the Ba$_{2}$P$_{2}$S$_{6}$(10-1) surface in P2$_{1}$/c was studied in r2SCAN+rVV10, where its surface energy equals 0.35 J/m2. La$_{2}$ScAg$_{2}$ in P4/mbm was studied in r2SCAN (remark: metallic, and in good metals electrons carry most of the heat), where its Pugh's ductility index (B/G) equals 4.16, its longitudinal wave velocity equals 3.35 km s⁻¹, its S-wave velocity V$_{S}$ equals 1.43 km s⁻¹, its average speed of sound equals 1.61 km s⁻¹, its Debye characteristic temperature equals 159 K and its minimum lattice thermal conductivity κ$_{min}$ equals 0.38 W/m·K. LaCuAl$_{3}$ in I-4m2 was studied in r2SCAN, where its electric field gradient (EFG) V$_{zz}$ at lanthanum nuclei equals 4.03 ×10²¹ V/m², its η of the EFG at La equals 0.00, its magnitude of the La quadrupole coupling constant equals 20.1 MHz, its frequency of the uppermost La NQR line equals 4.30 MHz, its electric field gradient (EFG) V$_{zz}$ at copper nuclei equals -2.61 ×10²¹ V/m² and its η of the EFG at Cu equals 0.00. Within PET-OMAD-S (machine-learned potential), W$_{5}$P$_{4}$ in I4/m is found to have a V/N of 15.5 Å3/atom. SrCaLi in P4/nmm was studied in PET-MAD-S 1.6 (machine-learned potential), where its lowest optical-branch frequency at the BZ center (negative for an imaginary mode) equals 64.00 1/cm. LiCdRuF$_{6}$ in P-31c was studied in HSE06, where its theoretical minimum direct band gap equals 2.78 eV. GaAlNP in P3m1 (uniaxial strain ε = -1.5% along [11-20]) was studied in SOGGA11, where its lowest optical-branch frequency at the BZ center (negative for an imaginary mode) equals 73.38 1/cm. Within r2SCAN, ScHfSi2 in Amm2 is found to have a single-crystal elastic constant C44 of 75.3 GPa, a single-crystal elastic constant C55 of 57.5 GPa and a single-crystal elastic constant C66 of 146 GPa.